Simulation summary

formula  space group  functional  remark  result
SrAl2Ge2  P-3m1  RPBE  -  unit cell volume 121.9 Å³; number of atoms in the cell 5
Cu3RbSSe  P3m1  HSE06  -  unit cell volume (Z = 1) 166.9 Å³; volume per atom 27.82 Å³
Mo3Nb2Ru4  P-3m1  r2SCAN+SOC  -  unit cell volume (Z = 1) 139.1 Å³
Ca3La2N6Pu  C2/m  r2SCAN  -  unit cell volume (24 atoms) 386.9 Å³
cubic boron arsenide  F-43m  rev-vdW-DF2  -  unit cell volume (Z = 4) 111.0 Å³
Co3Pd2  I4/mmm  EAM (force field)  -  unit cell volume (Z = 2) 127.2 Å³
PtSrZn4  P-6m2  SevenNet-l3i5 (machine-learned potential)  -  unit cell volume 114.9 Å³; number of formula units Z 1; volume per atom 19.15 Å³
FMg6NPbSn  F-43m  B3LYP  -  unit cell volume 714.9 Å³; number of atoms in the cell 40; volume per atom 17.87 Å³
GaO6Pb2Sb  P4/mmm  PBE  -  unit cell volume (10 atoms) 130.3 Å³
hollandite titania  -  PBEsol  -  unit cell volume 304.6 Å³; number of atoms in the cell 24; volume per atom 12.69 Å³
BiCa4ISSe  I-4m2  HISS+SOC  -  unit cell volume 474.5 Å³; number of formula units Z 2
AsHf6Sn2  P-62m  r2SCAN+SOC  -  unit cell volume 188.2 Å³; number of atoms in the cell 9; volume per atom 20.91 Å³
Co4GeSi  Pmn21  PBEsol  -  unit cell volume 127.6 Å³; number of atoms in the cell 12
Au2Te2Se  C2/m  r2SCAN  -  unit cell volume (Z = 2) 237.5 Å³
GePd3Pt3Si2  P-6  SevenNet-0 (machine-learned potential)  -  unit cell volume (Z = 1) 136.2 Å³; volume per atom 15.13 Å³
Pd2Sb2SrZr  R3m  LAK  -  unit cell volume (hexagonal axes) 463.2 Å³; number of atoms in the cell 18; volume per atom 25.73 Å³
AsNb2O10Ta  Pm  r2SCAN  -  unit cell volume 214.1 Å³; number of atoms in the cell 14
AlGa4InP6  P3m1  PET-OMAD-S (machine-learned potential)  -  unit cell volume (Z = 1) 252.4 Å³; volume per atom 21.03 Å³
S3SeZn4  R3m  PET-OMAD-S (machine-learned potential)  -  unit cell volume (hexagonal axes) 479.4 Å³; number of formula units Z 3; volume per atom 19.98 Å³
HfGeSi4N8  Pm  MACE-MPA-0 (machine-learned potential)  -  unit cell volume (14 atoms) 165.9 Å³
CuTi3  Fm-3m  LAK  doubtful: the cells may be in different spin or electronic states, so their differences needn't come from the stated change  unit cell volume 271.3 Å³; number of formula units Z 4
As3In4N  Cm  PBEsol  -  unit cell volume 391.0 Å³; number of formula units Z 2
GaNi4Sc  F-43m  WC  -  unit cell volume (Z = 4) 299.9 Å³; volume per atom 12.50 Å³
O4SnZr  Cmmm  PBEsol  -  unit cell volume (Z = 2) 150.0 Å³; volume per atom 12.50 Å³
ClErS  Pmmn  PBE  -  unit cell volume (6 atoms) 182.4 Å³
F12Mo2NbV  I4/mmm  PBEsol  not the ground state; doubtful: two programs disagree under PBEsol  unit cell volume (32 atoms) 522.2 Å³
Cl6TcV  P-1  r2SCAN+U+rVV10  -  unit cell volume 358.7 Å³; number of formula units Z 2; volume per atom 22.42 Å³
PbAs2O4  P21/c  r2SCAN+rVV10  -  unit cell volume 460.3 Å³; number of formula units Z 4; volume per atom 16.44 Å³
Fe2Ni2PdPt  P4/mmm  r2SCAN+rVV10  -  unit cell volume (Z = 1) 75.51 Å³; volume per atom 12.58 Å³
Ge2Mg4PtRu  P-6m2  r2SCAN  -  unit cell volume 140.6 Å³; number of formula units Z 1; volume per atom 17.57 Å³
sodium trititanate (Na2Ti3O7)  P21/m  r2SCAN  -  unit cell volume (Z = 2) 289.4 Å³
HfN2RuTi2  Pm  PET-MAD-S 1.6 (machine-learned potential)  -  unit cell volume (6 atoms) 74.90 Å³; volume per atom 12.48 Å³